| Compound | Space group | Method | Remark | Result |
|---|---|---|---|---|
| trigonal W₃Te₄S₂ | No. 156 | r2SCAN+rVV10 | - | hull distance 112 meV per atom; E_coh per atom 4.87 eV atom⁻¹; D(E_F) 0.05 per eV per atom; band-structure Sommerfeld coefficient γ_band 1.17 mJ/(mol K²); density 8.82 g/cm^3; formation energy with SOC -0.242 eV atom⁻¹ |
| Hf3ZrAl8 | P3m1 | r2SCAN | - | hull distance 1 meV per atom; E_coh per atom 4.99 eV atom⁻¹; D(E_F) 0.27 per eV per atom; band-structure Sommerfeld coefficient γ_band 7.6 mJ/(mol K²); density 6.78 g/cm^3; formation energy with SOC -0.536 eV atom⁻¹ |
| orthorhombic YPd₄Si | No. 65 | r2SCAN | - | hull distance 91 meV per atom; E_coh per atom 5.00 eV atom⁻¹; D(E_F) 0.44 per eV per atom; band-structure Sommerfeld coefficient γ_band 6.18 mJ/(mol K²); density 8.88 g/cm^3 |
| cubic ErCu₄Au | No. 216 | r2SCAN | 4f levels left out | hull distance 0.0 meV per atom; D(E_F) 0.54 per eV per atom; band-structure Sommerfeld coefficient γ_band 7.56 mJ/(mol K²); density 11.86 g/cm^3; formation energy with SOC -0.379 eV atom⁻¹ |